DFT results

Zn$_2$Te$_2$O$_7$ (No. 1) | hybrid DFT (HSE06) | calculated E$_g$: 3.17 eV
thallium(I) arsenate (No. 173) | r2SCAN+rVV10 | calculated E$_g$: 2.68 eV
Mg$_4$GeSe$_5$ (No. 87), (001) biaxial strain, ε = +1.5% | hybrid DFT (HSE06) | calculated E$_g$: 1.49 eV
Li$_6$AsS$_5$I (No. 9) | hybrid DFT (HSE06) | calculated E$_g$: 2.46 eV
WCa$_2$BaN$_4$ (No. 61) | hybrid DFT (HSE06) | calculated E$_g$: 3.65 eV
Ca2MnTaO6 (P-1) | hybrid DFT (HSE06) | calculated E$_g$: 3.09 eV
NiHf$_2$ (No. 140) | DFT (r2SCAN) | calculated E$_g$: 0.00 eV [observed: band gap = 0 eV (C16, a metal, no gap)]
TmHoCs$_2$Se$_4$ (No. 10) | r2SCAN+rVV10 (remark: 4f levels left out) | calculated E$_g$: 2.09 eV
Ge3Se4 (I-42m) | hybrid DFT (HSE06) | calculated E$_g$: 0.00 eV
Sn$_3$TiGe$_4$O$_{16}$ (No. 3) | DFT (r2SCAN) | calculated E$_g$: 2.97 eV
OsTlO3 (R-3) | DFT (r2SCAN) (remark: doubtful: the gap is so narrow that the bands may be crossed or inverted) | calculated E$_g$: 0.06 eV
AuY$_8$Sb$_3$Te$_4$ (No. 166) | r2SCAN+rVV10 | calculated E$_g$: 0.00 eV
Ag$_2$Mn$_2$FeP$_3$O$_{12}$ (No. 5) | r2SCAN+U | calculated E$_g$: 0.96 eV
FeCo2AlC (P4/mmm), -1% biaxial strain in the (100) plane | DFT-LDA | calculated E$_g$: 0.00 eV
Hf$_6$CN (No. 163) | DFT (r2SCAN) | calculated E$_g$: 0.00 eV
LiRbCl$_2$ (No. 63) | r2SCAN+rVV10 | calculated E$_g$: 5.85 eV
RuTa$_2$Si$_2$ (No. 127) | hybrid DFT (HSE06) | calculated E$_g$: 0.00 eV
AlGaRh$_4$Sc$_2$ (No. 123) | rev-vdW-DF2 | calculated E$_g$: 0.00 eV
TaVB (Pnma) | DFT (r2SCAN) | calculated E$_g$: 0.00 eV
La5Rh2Ag (I4/mcm) | DFT (r2SCAN) | calculated E$_g$: 0.00 eV
Cd2SiS4 (I-42m) | DD-r2SCANH | calculated E$_g$: 3.94 eV
In$_3$Pd$_2$Y$_3$ (No. 189), (0001) biaxial strain, ε = -0.8% | hybrid DFT (HSE06) | calculated E$_g$: 0.00 eV
Sc$_5$YAs$_6$ (No. 12) | hybrid DFT (HSE06) | calculated E$_g$: 0.00 eV
C14H30CuN8O2S2 (P-1) | hybrid DFT (HSE06) | calculated E$_g$: 3.47 eV
Al$_5$AgSe$_8$ (No. 111) | DD-RSH-CAM with spin-orbit coupling | calculated E$_g$: 2.79 eV
ZnNi$_2$Sc$_2$ (No. 71), (010) biaxial strain, ε = -1.5% | DFT (r2SCAN) | calculated E$_g$: 0.00 eV
CaMn2PN (Cmcm) | hybrid DFT (HSE06) | calculated E$_g$: 1.21 eV
SnAu$_5$Ag (No. 15) | DFT (r2SCAN) | calculated E$_g$: 0.00 eV
Ga$_2$In$_3$As$_5$ (No. 160) | r2SCAN+rVV10 | calculated E$_g$: 0.08 eV
CoCaC$_2$ (No. 9) | DFT (r2SCAN) | calculated E$_g$: 0.00 eV
Rb2Cs2Zn4AsP3 (Cm) | DFT (PBEsol) | calculated E$_g$: 0.46 eV
RhRb$_4$GeCl$_{12}$ (No. 123) | r2SCAN+rVV10 | calculated E$_g$: 0.31 eV